First-principles data

Q: What does DFT-r2SCAN give for T′-phase neodymium cuprate?
A: The average phonon frequency of the Nd atoms is 146 cm-1, the average phonon frequency of the Cu atoms is 205 cm-1 and the average phonon frequency of the O atoms is 381 cm-1.

Q: What does DFT-r2SCAN give for Be2 Se3 Zn1 (space group Cc)?
A: The average phonon frequency of the Zn atoms is 156 cm-1, the average phonon frequency of the Be atoms is 459 cm-1 and the average phonon frequency of the Se atoms is 168 cm-1.

Q: What does r2SCAN+rVV10 give for Bi4 La3 Pt3 (space group I$\bar{4}$3d)?
A: The average phonon frequency of the La atoms is 95 cm-1, the average phonon frequency of the Pt atoms is 74 cm-1 and the average phonon frequency of the Bi atoms is 82 cm-1.

Q: What does DFT-r2SCAN give for DyBi2O4Cl (space group P4/mmm)?
A: The average phonon frequency of the Dy atoms is 130 cm-1, the average phonon frequency of the Bi atoms is 116 cm-1, the average phonon frequency of the O atoms is 399 cm-1 and the average phonon frequency of the Cl atoms is 117 cm-1.

Task: estimate the DFT-r2SCAN result for GdScO3 (space group Pnma).
Answer: average phonon frequency of the Gd atoms 127 cm-1, average phonon frequency of the Sc atoms 302 cm-1 and average phonon frequency of the O atoms 399 cm-1

Task: estimate the r2SCAN+rVV10 result for Ba1 S3 Sn2 (space group P2$_{1}$/m).
Answer: average phonon frequency of the Ba atoms 84 cm-1, average phonon frequency of the Sn atoms 101 cm-1 and average phonon frequency of the S atoms 201 cm-1

Task: estimate the r2SCAN+rVV10 result for Cl6 Ti1 Tl2 (space group Fm$\bar{3}$m).
Answer: average phonon frequency of the Tl atoms 32 cm-1, average phonon frequency of the Ti atoms 239 cm-1 and average phonon frequency of the Cl atoms 164 cm-1

Task: estimate the DFT-r2SCAN result for F1 Ho1 Mo1 O4 (space group P2$_{1}$/c).
Answer: average phonon frequency of the Ho atoms 134 cm-1, average phonon frequency of the Mo atoms 299 cm-1, average phonon frequency of the O atoms 450 cm-1 and average phonon frequency of the F atoms 290 cm-1

Q: What does r2SCAN+rVV10 give for Co1 Rb2 S2 (space group Ibam)?
A: The average phonon frequency of the Rb atoms is 78 cm-1, the average phonon frequency of the Co atoms is 167 cm-1 and the average phonon frequency of the S atoms is 203 cm-1.

Q: What does r2SCAN+rVV10 give for Au1 Ge1 La3 Se7 (space group P6$_{3}$)?
A: The average phonon frequency of the La atoms is 104 cm-1, the average phonon frequency of the Au atoms is 76 cm-1, the average phonon frequency of the Ge atoms is 203 cm-1 and the average phonon frequency of the Se atoms is 141 cm-1.

Q: What does r2SCAN+rVV10 give for Au1 Cs1 Se3 (space group C2/c)?
A: The average phonon frequency of the Cs atoms is 52 cm-1, the average phonon frequency of the Au atoms is 78 cm-1 and the average phonon frequency of the Se atoms is 134 cm-1.

Q: What does DFT-r2SCAN give for Ba7Ag(BO3)6 (space group P-1)?
A: The average phonon frequency of the Ag atoms is 182 cm-1, the average phonon frequency of the Ba atoms is 95 cm-1, the average phonon frequency of the B atoms is 854 cm-1 and the average phonon frequency of the O atoms is 426 cm-1.

Q: What does DFT-r2SCAN give for Pr$_{2}$(C$_{2}$O$_{4}$)(HPO$_{3}$)$_{2}$·4H$_{2}$O (space group P$\bar{1}$)?
A: The average phonon frequency of the Pr atoms is 144 cm-1, the average phonon frequency of the H atoms is 1629 cm-1, the average phonon frequency of the C atoms is 969 cm-1, the average phonon frequency of the P atoms is 582 cm-1 and the average phonon frequency of the O atoms is 447 cm-1.

Task: estimate the DFT-r2SCAN result for F6 Rb2 Tc1 (space group P$\bar{3}$m1).
Answer: average phonon frequency of the Rb atoms 80 cm-1, average phonon frequency of the Tc atoms 264 cm-1 and average phonon frequency of the F atoms 284 cm-1

Q: What does r2SCAN+rVV10 give for C8H20Br2CoO6 (space group P-1)?
A: The average phonon frequency of the Co atoms is 185 cm-1, the average phonon frequency of the H atoms is 1701 cm-1, the average phonon frequency of the C atoms is 828 cm-1, the average phonon frequency of the O atoms is 504 cm-1 and the average phonon frequency of the Br atoms is 95 cm-1.

Task: estimate the DFT-r2SCAN result for zinc-blende BePo (space group F-43m).
Answer: average phonon frequency of the Be atoms 409 cm-1 and average phonon frequency of the Po atoms 85 cm-1

Task: estimate the r2SCAN+U result for O6 Ti1 V1 Y2 (space group P2$_{1}$/c).
Answer: average phonon frequency of the Y atoms 174 cm-1, average phonon frequency of the Ti atoms 321 cm-1, average phonon frequency of the V atoms 280 cm-1 and average phonon frequency of the O atoms 418 cm-1

Task: estimate the DFT-r2SCAN result for MgAgAs-type HoAuSn.
Answer: average phonon frequency of the Ho atoms 112 cm-1, average phonon frequency of the Au atoms 94 cm-1 and average phonon frequency of the Sn atoms 126 cm-1

Q: What does r2SCAN+rVV10 give for Cu2 Te4 W1 (space group P$\bar{4}$2m)?
A: The average phonon frequency of the Cu atoms is 150 cm-1, the average phonon frequency of the W atoms is 156 cm-1 and the average phonon frequency of the Te atoms is 116 cm-1.

Q: What does r2SCAN+U give for Mg1 Ni1 O9 Ti3 Zn1 (space group P3)?
A: The average phonon frequency of the Mg atoms is 316 cm-1, the average phonon frequency of the Zn atoms is 169 cm-1, the average phonon frequency of the Ni atoms is 213 cm-1, the average phonon frequency of the Ti atoms is 328 cm-1 and the average phonon frequency of the O atoms is 450 cm-1.

Q: What does DFT-r2SCAN give for defect-spinel aluminum sulfide?
A: The average phonon frequency of the Al atoms is 291 cm-1 and the average phonon frequency of the S atoms is 271 cm-1.

Task: estimate the DFT-r2SCAN result for InP3O9 (space group Cc).
Answer: average phonon frequency of the In atoms 173 cm-1, average phonon frequency of the P atoms 648 cm-1 and average phonon frequency of the O atoms 531 cm-1

Q: What does DFT-r2SCAN give for Cs$_{2}$HPO$_{4}$·2H$_{2}$O (space group P2$_{1}$/c)?
A: The average phonon frequency of the Cs atoms is 59 cm-1, the average phonon frequency of the H atoms is 1681 cm-1, the average phonon frequency of the P atoms is 617 cm-1 and the average phonon frequency of the O atoms is 424 cm-1.

Task: estimate the DFT-r2SCAN result for bismuth metaphosphate (space group P2$_{1}$/c).
Answer: average phonon frequency of the Bi atoms 99 cm-1, average phonon frequency of the P atoms 640 cm-1 and average phonon frequency of the O atoms 515 cm-1